Q: What does r²SCAN give for YPd4Pt (space group C2/m)?
A: The elastic stiffness C46 is -22.1 GPa.

Task: estimate the OFR2 result for hexagonal B6 Hf1 V2 (space group P6/mmm).
Answer: ΔE_f -0.77 eV atom⁻¹

Q: What does r²SCAN give for triclinic Cu3 La7 O16 Sr1 Zn1 (space group P1)?
A: The largest sphere-integrated spin magnetic moment is 0.38 μ_B.

Q: What does r2SCAN+rVV10 with HSE06 band edges give for the TlBiS2 (0001)/rhombohedral Al2O3 (0001) interface?
A: The valence band offset E_v(TlBiS2) − E_v(Al2O3) is 3.23 eV.